When Zr2Ni on a gallium nitride (000-1) substrate is calculated with r²SCAN with HSE06 band edges (remark: this method failed its lab check), the electron barrier is 0.02 eV and the hole barrier is 3.13 eV. When IrGa on a gallium antimonide (001) substrate is calculated with r²SCAN with HSE06 band edges (remark: this method failed its lab check), the electron barrier is 0.32 eV and the hole barrier is 0.22 eV. We ran r²SCAN+rVV10 with HSE06 band edges on the ruthenium dioxide (110)/sodium telluride (111) interface (remark: this method failed a lab check: a barrier's change between two metals on one substrate) and found that its electron barrier is 2.33 eV and its hole barrier is 0.387 eV. We ran r²SCAN+rVV10 with HSE06 band edges on P-3m1 Sb2Te(0001) on Fm-3m CeO2(111) (remark: this method failed a lab check: a barrier's change between two metals on one substrate) and found that its electron barrier is 1.08 eV and its hole barrier is 2.40 eV. When IrSi(001)/Si(111) contact with Al dopant atoms on interfacial Si sites (1.3·10¹⁴ at./cm²) is calculated with r2SCAN meta-GGA (remark: another sort of site lies lower; an idealized interface; this method failed its lab check), the electron barrier is 0.52 eV and the hole barrier is 0.26 eV. We ran r²SCAN with hybrid band edges on gallium nitride with an a-Ho0.7Si0.3O1.65 overlayer (remark: a learned potential made the glass; this method failed a lab check: barrier for electrons; 4f levels left out) and found that its electron barrier is 2.13 eV. We ran r²SCAN+rVV10 with HSE06 band edges on antimony(0001) on top of magnesium oxide (001) (rock salt structure) and found that its electron barrier is 4.48 eV. When nickel monosilicide on an indium arsenide (110) substrate is calculated with r²SCAN with HSE06 band edges (remark: this method failed a lab check: a barrier's change between two contacts on one III–V crystal; this method failed a lab check: a barrier's change between two nitrides or other such compounds on Si or Ge), the electron barrier is -0.47 eV and the hole barrier is 0.72 eV. When 1T-TaS2/1L antimony telluride is calculated with r²SCAN+rVV10 with HSE06 band edges (remark: this method failed a lab check: a barrier's change between two contacts, against spectra), the electron barrier is 0.444 eV and the hole barrier is 0.29 eV. We ran r²SCAN+rVV10 with HSE06 band edges on HfSiS/1L phosphorene (remark: this method failed a lab check: a barrier's change between two contacts, against spectra) and found that its electron barrier is 0.788 eV and its hole barrier is 0.730 eV. We ran r²SCAN+rVV10 with HSE06 band edges on the magnesium(10-11)/nickel oxide (100) interface (remark: this method failed a lab check: a barrier's change between two metals on one substrate) and found that its electron barrier is 2.36 eV and its hole barrier is 2.27 eV. We ran r²SCAN+rVV10 with HSE06 band edges on bismuth(0001) on top of titanium dioxide (101) (anatase structure) and found that its electron barrier is 0.299 eV. We ran r²SCAN+rVV10 with HSE06 band edges on the rhodium(111)/scandium aluminate (100) interface (remark: this method failed a lab check: a barrier's change between two metals on one substrate) and found that its electron barrier is 2.87 eV and its hole barrier is 3.66 eV. We ran r²SCAN+rVV10 with HSE06 band edges on the titanium aluminum carbide 312 (0001)/neodymium oxychloride (001) interface (remark: this method failed a lab check: a barrier's change between two metals on one substrate; 4f levels left out) and found that its electron barrier is 1.38 eV and its hole barrier is 4.55 eV. We ran r²SCAN with HSE06 band edges on tungsten disilicide on an indium phosphide (001) substrate (remark: this method failed a lab check: a barrier's change between two contacts on one III–V crystal; this method failed a lab check: a barrier's change between two nitrides or other such compounds on Si or Ge) and found that its electron barrier is 0.38 eV and its hole barrier is 0.96 eV. We ran r²SCAN+rVV10 with HSE06 band edges on I4/mmm ZrH2(101) on P63/mmc ScAl3C3(0001), fit 2 (remark: this method failed a lab check: a barrier's change between two metals on one substrate) and found that its electron barrier is 0.678 eV and its hole barrier is 0.0523 eV. We ran r²SCAN+rVV10 with HSE06 band edges on Fm-3m Cu(110) on R-3 ZnSnF6(01-12) (remark: this method failed a lab check: a barrier's change between two metals on one substrate) and found that its electron barrier is 0.151 eV and its hole barrier is 6.17 eV. When Zr2Si on Ge(111) is calculated with r²SCAN with HSE06 band edges, the electron barrier is 0.54 eV and the hole barrier is 0.11 eV. We ran r²SCAN with hybrid band edges on Ge7Sn with an a-Al2O3 overlayer (remark: a learned potential made the glass; this method failed its lab check) and found that its electron barrier is 3.149 eV and its hole barrier is 4.082 eV. We ran r²SCAN with HSE06 band edges on PdCu on InGaP2(001) (remark: this method failed its lab check) and found that its electron barrier is 0.87 eV and its hole barrier is 0.86 eV. We ran r²SCAN with HSE06 band edges on NiSi2 on InGaAs2(001) (remark: this method failed a lab check: a barrier's change between two contacts on one III–V crystal; this method failed a lab check: a barrier's change between two nitrides or other such compounds on Si or Ge) and found that its electron barrier is -0.02 eV and its hole barrier is 0.54 eV. We ran r²SCAN+rVV10 with HSE06 band edges on the yttrium dodecaboride (111)/Te4O9(0001) interface (remark: this method failed a lab check: a barrier's change between two metals on one substrate) and found that its electron barrier is 0.357 eV and its hole barrier is 3.26 eV. When the chromium aluminum carbide (0001)/CaIn2P2(0001) interface is calculated with r²SCAN+rVV10 with HSE06 band edges (remark: this method failed a lab check: a barrier's change between two metals on one substrate), the electron barrier is 1.29 eV and the hole barrier is -0.147 eV. We ran r²SCAN+rVV10 with HSE06 band edges on I4/mmm In(110) on P-6m2 InSe(0001) (remark: this method failed a lab check: a barrier's change between two metals on one substrate) and found that its electron barrier is -0.16 eV and its hole barrier is 1.26 eV. When the Ti2AlN(0001)/barium zinc fluoride (110) interface is calculated with r²SCAN+rVV10 with HSE06 band edges (remark: this method failed a lab check: a barrier's change between two metals on one substrate), the electron barrier is 0.98 eV and the hole barrier is 6.19 eV. When the lithium(111)/SiC2N4(111) interface is calculated with r²SCAN+rVV10 with HSE06 band edges (remark: this method failed a lab check: a barrier's change between two metals on one substrate), the electron barrier is 1.30 eV and the hole barrier is 4.26 eV. When strontium monosilicide on a silicon(110) substrate, with Ga segregated at the interface is calculated with r²SCAN with HSE06 band edges (remark: this method failed its lab check), the electron barrier is 0.49 eV and the hole barrier is 0.63 eV. When the tetrairon nitride (111)/hexagonal molybdenum disulfide (0001) interface is calculated with r²SCAN+rVV10 with HSE06 band edges (remark: this method failed a lab check: a barrier's change between two metals on one substrate), the electron barrier is 0.64 eV and the hole barrier is 0.81 eV. When the NbAu2(11-20)/Mg3NF3(100) interface is calculated with r²SCAN+rVV10 with HSE06 band edges (remark: this method failed a lab check: a barrier's change between two metals on one substrate), the electron barrier is 2.45 eV and the hole barrier is 3.03 eV. We ran r²SCAN+rVV10 with HSE06 band edges on niobium(110) on top of zirconia(111) (baddeleyite structure) and found that its electron barrier is 1.11 eV. When Fm-3m Rh(100) on R-3m RbLaO2(10-14) is calculated with r²SCAN+rVV10 with HSE06 band edges (remark: this method failed a lab check: a barrier's change between two metals on one substrate), the electron barrier is 2.27 eV and the hole barrier is 2.47 eV. We ran r²SCAN with HSE06 band edges on ZrNi on an InGaAs2(001) substrate (remark: this method failed its lab check) and found that its electron barrier is -0.16 eV and its hole barrier is 0.68 eV.